Calculated properties

r²SCAN+SOC predicts that Va_Nb^× (site 1 of 3) in LiNb4O6 (Pmmm, orthorhombic) (periodic cell with 33 atoms) has a density of states within about 0.4 eV of the Fermi level of 0.252 states/eV per atom.
HSE03 predicts that Mo2C (dimolybdenum carbide) (P-3m1, trigonal) has a density of states within about 0.4 eV of the Fermi level of 0.461 states/eV per atom.
PBEsol gives CsCl-type YbPd (remark: doubtful: the average over energy may be far from the value at the Fermi level itself, and can even change the other way) a density of states within about 0.4 eV of the Fermi level of 8.448 states/eV per atom.
vdW-DF2 predicts that TiMo2TaTe8 (Pmm2, orthorhombic) has a density of states within about 0.4 eV of the Fermi level of 0.656 states/eV per atom.
LDA gives PbGe3Si8 (P3m1, trigonal) a density of states within about 0.4 eV of the Fermi level of 0.088 states/eV per atom.
r²SCAN predicts that MgZr2Pt9 (P4/mmm, tetragonal) (lattice parameters set to MgTi2Pt9 values) has a density of states within about 0.4 eV of the Fermi level of 0.474 states/eV per atom.
HSE06 gives Mo5Ag2 (I4/mmm) (remark: doubtful: the cell's symmetry or starting geometry may have kept it from a lower structure) a density of states within about 0.4 eV of the Fermi level of 0.646 states/eV per atom.
HISS predicts that a neutral Te vacancy (site 3 of 5) in Hf3Sn2Se5Te5 (P1) (30-atom cell) has a density of states within about 0.4 eV of the Fermi level of 0.155 states/eV per atom.